Simulation summary

Task: estimate the r2SCAN meta-GGA result for MgFe6Al6 in Immm.
Answer: cell volume V (Z = 2) 359.6 Å³

Task: estimate the GGA-PBE result for CuBiSCl2 in Cmcm.
Answer: cell volume V (Z = 4) 453.5 Å³

Q: What does r2SCAN meta-GGA give for ZrTiRh in Amm2?
A: The volume of the unit cell (Z = 8) is 422.2 Å³.

Q: What does r2SCAN meta-GGA give for TlH3Cu2S2O10 in C2/m?
A: The unit-cell volume is 399.0 Å³ and the number of atoms in the cell is 36.

Q: What does r2SCAN meta-GGA give for Mg4NiGa in C2/c?
A: The conventional cell volume (Z = 4) is 452.9 Å³.

Q: What does r2SCAN meta-GGA give for SrIr4Al2Si2 in P4/nmm?
A: The conventional cell volume (18 atoms) is 284.4 Å³.

Task: estimate the GGA-PBEsol result for Ba3GeS5 in Pnma.
Answer: cell volume (36 atoms) 959.4 Å³

Q: What does r2SCAN meta-GGA give for YB2C in P42/mbc?
A: The unit-cell volume (32 atoms) is 345.0 Å³ and the volume per atom is 10.78 Å³.

Q: What does MACE-MPA-0 (machine-learned potential) give for VCo3Ni4 in I4/mmm?
A: The volume of the unit cell (Z = 2) is 177.9 Å³.

Q: What does vdW-DF-C09 give for alpha-SnO in P4/nmm?
A: The cell volume (4 atoms) is 70.79 Å³.

Task: estimate the GGA-PBEsol result for HfTi2Fe3Ir2RhGa3 in Cm.
Answer: volume of the conventional unit cell (24 atoms) 321.4 Å³

Task: estimate the MACE-MPA-0 (machine-learned potential) result for B2NP in P3m1.
Answer: unit cell volume (Z = 1) 36.26 Å³

Q: What does MACE-MPA-0 (machine-learned potential) give for BiPd in P63/mmc?
A: The unit cell volume (Z = 2) is 92.73 Å³.

Task: estimate the r2SCAN meta-GGA result for GeCu3 in P63/mmc.
Answer: unit cell volume (8 atoms) 99.02 Å³ and volume per atom 12.38 Å³

Q: What does r2SCAN meta-GGA give for Tl2Ca2Te3 in R-3m?
A: The unit cell volume (hexagonal axes, Z = 3) is 726.8 Å³.

Task: estimate the PET-OMat-S (machine-learned potential) result for InCoTeSe in P3m1.
Answer: unit cell volume (Z = 1) 93.36 Å³ and volume per atom 23.34 Å³

Task: estimate the r2SCAN meta-GGA result for Er2CuCd in Fm-3m.
Answer: volume of the conventional unit cell 360.0 Å³, number of formula units Z 4 and volume per atom 22.50 Å³

Q: What does r2SCAN+rVV10 give for Sc3SiS2 in C2/m?
A: The volume of the unit cell is 445.7 Å³ and the number of atoms in the cell is 24.

Q: What does PET-OMAD-S (machine-learned potential) give for CdAg in Pm-3m?
A: The cell volume (2 atoms) is 36.20 Å³.

Q: What does GGA-PBEsol give for B2 GdMg in Pm-3m?
A: The cell volume V is 54.01 Å³ and the number of formula units Z is 1.

Q: What does rigid-ion Morse (force field) give for strontium titanate in R3m (remark: doubtful)?
A: The cell volume V (hexagonal axes, 15 atoms) is 181.1 Å³.

Task: estimate the vdW-DF3-opt1 result for ordered TaPdGe0.5Si0.5 in Pmc21.
Answer: cell volume V (12 atoms) 183.1 Å³

Task: estimate the r2SCAN meta-GGA result for SrTm2O4 in Cmcm.
Answer: volume of the unit cell (Z = 4) 397.6 Å³ and volume per atom 14.20 Å³

Task: estimate the SevenNet-l3i5 (machine-learned potential) result for ordered Ba0.5Sr0.5NbO3 in P4/mmm.
Answer: conventional cell volume 140.2 Å³, number of atoms in the cell 10 and volume per atom 14.02 Å³